Calculated properties

According to DFT (PBEsol), Al4GeHfO10 [Amm2] (at a pressure of 5 GPa) has a lowest optical phonon at the zone centre (negative if imaginary) of 122.8 cm⁻¹.

At the PET-OMAD-S+D3(BJ) (machine-learned potential) level, SiBiS3 [P-31m] shows a lowest optical phonon at the zone centre (negative if imaginary) of 14.48 cm⁻¹.

According to DFT (r2SCAN), La2TaNb3Rh4 [C222] has a lowest optical phonon at the zone centre (negative if imaginary) of 73.06 cm⁻¹.

According to PET-OMAD-S (machine-learned potential), Sc2ZrN3 [Immm] has a lowest optical phonon at the zone centre (negative if imaginary) of 217.6 cm⁻¹.

According to PET-MAD-S 1.6 (machine-learned potential), CaInN [P4/nmm] (lattice parameters set to SrInN values) has a lowest optical phonon at the zone centre (negative if imaginary) of 76.06 cm⁻¹.

At the DFT (r2SCAN) level, Zn3TiRh4 [P4/mmm] (lattice parameters set to Al3TiRh4 values) shows a lowest optical phonon at the zone centre (negative if imaginary) of 99.72 cm⁻¹.

According to DFT (r2SCAN), GaSeS [Pmna] has a lowest optical phonon at the zone centre (negative if imaginary) of 47.52 cm⁻¹, a mean electronic relative permittivity of 6.732 and a long-wavelength refractive index (mean over directions) of 2.595.

According to hybrid DFT (HSE06), LaRhGe3 [I4mm] has a lowest optical phonon at the zone centre (negative if imaginary) of 105.2 cm⁻¹.

At the DFT (PBEsol) level, YRuO3 [Pnma] (ε_biax = +2.4% in the (010) plane, all other strains zero) shows a lowest optical phonon at the zone centre (negative if imaginary) of 74.91 cm⁻¹.

At the DFT (PBEsol) level, K2PtSe2 [Immm] (sheared by +2.25% between the [100] and [010] axes) shows a lowest optical phonon at the zone centre (negative if imaginary) of 63.68 cm⁻¹, a mean electronic relative permittivity of 6.258 and a long-wavelength refractive index (mean over directions) of 2.502.

According to GFN1-xTB (tight binding), Pd8Zn [I4/mmm] has a lowest optical phonon at the zone centre (negative if imaginary) of 50.23 cm⁻¹.

At the DFT (r2SCAN) level, MgPbSn2Te4 [P2/m] (ε_biax = +4.5% in the (001) plane, all other strains zero) shows a lowest optical phonon at the zone centre (negative if imaginary) of -69.87 cm⁻¹.

At the hybrid DFT (HSE06) level, Cd3STe2 [Imm2] (ε_biax = -3% in the (001) plane, all other strains zero) shows a lowest optical phonon at the zone centre (negative if imaginary) of 31.73 cm⁻¹.

According to PET-OMAD-S (machine-learned potential), IrCuGa4 [P4/mmm] has a lowest optical phonon at the zone centre (negative if imaginary) of 79.43 cm⁻¹.

According to SevenNet-0 (machine-learned potential), CuAl4InO8 [R3m] (lattice parameters set to CuAl4GaO8 values) has a lowest optical phonon at the zone centre (negative if imaginary) of 91.24 cm⁻¹.

At the MACE-MPA-0 (machine-learned potential) level, WSi3C4 [Amm2] shows a lowest optical phonon at the zone centre (negative if imaginary) of 145.4 cm⁻¹.